According to r2SCAN+rVV10 with HSE06 band edges, Al(001) on LiYF4(112) (scheelite structure) has an n-type barrier height of 3.40 eV. At the r2SCAN+rVV10 with HSE06 band edges level, Zn (0001)/Pb-terminated PbTiO3 (100) (tetragonal perovskite type) shows an n-type barrier height of 1.08 eV. According to r2SCAN with HSE06 band edges, FeNi on α-Ga2O3 (0001) (remark: this method failed its lab check) has an n-type barrier height of 1.26 eV and a p-type barrier height of 3.37 eV. At the r2SCAN with HSE06 band edges level, LaS on CdTe (001) (remark: this method failed its lab check) shows an n-type barrier height of 0.24 eV and a p-type barrier height of 1.00 eV. According to r2SCAN+rVV10 with HSE06 band edges, monolayer InSe on Ta(111) (remark: the sheet didn't stay whole; this method failed a lab check: a barrier's change between two contacts, against spectra) has an n-type barrier height of 1.103 eV and a p-type barrier height of 1.309 eV. At the r2SCAN+rVV10 with HSE06 band edges level, Au (111) [Fm-3m] on top of Ba2ZrO4 (001) [I4/mmm], lattice match 2 (remark: this method failed a lab check: a barrier's change between two metals on one substrate) shows an n-type barrier height of 2.88 eV and a p-type barrier height of 1.73 eV. At the r2SCAN with HSE06 band edges level, Nb3Rh on α-Ga2O3(11-20) (remark: this method failed its lab check) shows an n-type barrier height of 0.42 eV and a p-type barrier height of 4.20 eV. According to r2SCAN with hybrid band edges, amorphous Hf0.6Si0.4O2 on GaSb (remark: a learned potential made the glass; this method failed its lab check) has a ΔEc (Hf0.6Si0.4O2 relative to GaSb) of 2.947 eV and a ΔEv (hole barrier) of 3.909 eV. According to r2SCAN with HSE06 band edges, Mg2Au on Ga2AsSb (001) (remark: this method failed its lab check) has an n-type barrier height of -0.04 eV and a p-type barrier height of 0.45 eV. According to r2SCAN with HSE06 band edges, Al on AlGaSb2 (110) (remark: this method failed a lab check: a barrier's change between two contacts on one III–V crystal; this method failed a lab check: a barrier's change between two nitrides or other such compounds on Si or Ge) has an n-type barrier height of 0.47 eV and a p-type barrier height of 0.37 eV. At the r2SCAN+rVV10 with HSE06 band edges level, ZrTe2 (0001) [P-3m1] on top of TlAlF4 (001) [P4/mmm] (remark: this method failed a lab check: a barrier's change between two metals on one substrate) shows an n-type barrier height of 3.50 eV and a p-type barrier height of 1.76 eV. According to r2SCAN+rVV10 with HSE06 band edges, Mg (10-10) [P63/mmc] on top of Ga2Te5 (101) [I4/m], lattice match 4 (remark: this method failed a lab check: a barrier's change between two metals on one substrate) has an n-type barrier height of 0.578 eV and a p-type barrier height of 0.917 eV. According to r2SCAN with hybrid band edges, amorphous CaHfO3 deposited on GaN (remark: a learned potential made the glass; this method failed a lab check: barrier for electrons) has a ΔEc (CaHfO3 relative to GaN) of 1.641 eV. According to r2SCAN+rVV10 with HSE06 band edges, Tl (0001)/Si-terminated La2SiO5 (010) (X1 oxyorthosilicate type) has an n-type barrier height of 1.96 eV. According to r2SCAN with HSE06 band edges, Ti5Si3 on Si (111), with interfacial Sb (remark: this method failed its lab check) has an n-type barrier height of 0.47 eV and a p-type barrier height of 0.65 eV. According to r2SCAN+rVV10 with HSE06 band edges, the As (0001)–1L MoSSe (S side down) interface (remark: this method failed a lab check: a barrier's change between two contacts, against spectra) has an n-type barrier height of 0.201 eV and a p-type barrier height of 1.75 eV. According to r2SCAN+rVV10 with HSE06 band edges, P63/mmc MnSb(10-10) on Fm-3m SrS(100) (remark: this method failed a lab check: a barrier's change between two metals on one substrate) has an n-type barrier height of 1.88 eV and a p-type barrier height of 1.53 eV. According to r2SCAN+rVV10 with HSE06 band edges, the TiN (100)–1L HfS2 interface (remark: this method failed a lab check: a barrier's change between two contacts, against spectra) has an n-type barrier height of 0.234 eV and a p-type barrier height of 1.819 eV. At the r2SCAN+rVV10 with HSE06 band edges level, TmMg (110) [Pm-3m] on top of LuTaO4 (010) [P2/c] (remark: this method failed a lab check: a barrier's change between two metals on one substrate; 4f levels left out) shows an n-type barrier height of 0.65 eV and a p-type barrier height of 5.06 eV. According to r2SCAN+rVV10 with HSE06 band edges, Hf (0001) [P63/mmc] on top of SrMnO3 (111) [Pm-3m] (remark: this method failed a lab check: a barrier's change between two metals on one substrate) has an n-type barrier height of 0.03 eV and a p-type barrier height of 1.92 eV. According to r2SCAN+rVV10 with HSE06 band edges, Pmmn Cu3Al(100) on F-43m InSb(110) (remark: this method failed a lab check: a barrier's change between two metals on one substrate) has an n-type barrier height of -0.25 eV and a p-type barrier height of 0.34 eV. According to r2SCAN+rVV10 with HSE06 band edges, PtTe2 (0001) [P-3m1] on top of AlN (0001)A [P63mc] (remark: this method failed a lab check: a barrier's change between two metals on one substrate) has an n-type barrier height of 2.15 eV and a p-type barrier height of 3.50 eV. At the r2SCAN+rVV10 with HSE06 band edges level, Ti3Al (0001) [P63/mmc] on top of BaZrN2 (001) [P4/nmm] (remark: this method failed a lab check: a barrier's change between two metals on one substrate) shows an n-type barrier height of 0.102 eV and a p-type barrier height of 1.88 eV. According to r2SCAN+rVV10 with HSE06 band edges, I4/mmm Y2BiO2(001) on F-43m GaP(100) (remark: this method failed a lab check: a barrier's change between two metals on one substrate) has an n-type barrier height of 1.26 eV and a p-type barrier height of 0.95 eV. According to r2SCAN+rVV10 with HSE06 band edges, TaSi2 (0001) [P6422] on top of RuS2 (100) [Pa-3] (remark: this method failed a lab check: a barrier's change between two metals on one substrate) has an n-type barrier height of 0.07 eV and a p-type barrier height of 1.68 eV. At the r2SCAN+rVV10 with HSE06 band edges level, Au(111) on AlF3(10−10) (rhombohedral trifluoride structure) shows an n-type barrier height of 3.03 eV. At the r2SCAN+rVV10 with HSE06 band edges level, the V (100)–1L MoSe2 interface (remark: the sheet didn't stay whole; this method failed a lab check: a barrier's change between two contacts, against spectra) shows an n-type barrier height of 0.924 eV and a p-type barrier height of 0.881 eV. According to r2SCAN+rVV10 with HSE06 band edges, Fm-3m Ag(111) on I4/mmm Ca2ZnN2(001) (remark: this method failed a lab check: a barrier's change between two metals on one substrate) has an n-type barrier height of 1.16 eV and a p-type barrier height of 0.44 eV. At the r2SCAN with HSE06 band edges level, ZrZn on CdS (10-10) (remark: this method failed its lab check) shows an n-type barrier height of 0.16 eV and a p-type barrier height of 2.00 eV. According to r2SCAN with HSE06 band edges, WSi2 on SiGe (110) has an n-type barrier height of 0.711 eV and a p-type barrier height of 0.323 eV. According to r2SCAN with HSE06 band edges, NbIr3 on Ga2AsP (110) (remark: this method failed its lab check) has an n-type barrier height of 1.10 eV and a p-type barrier height of 0.71 eV. According to r2SCAN+rVV10 with HSE06 band edges, Pmmn CuTe(001) on Fm-3m LiH(100) (remark: this method failed a lab check: a barrier's change between two metals on one substrate) has an n-type barrier height of 3.30 eV and a p-type barrier height of 0.66 eV.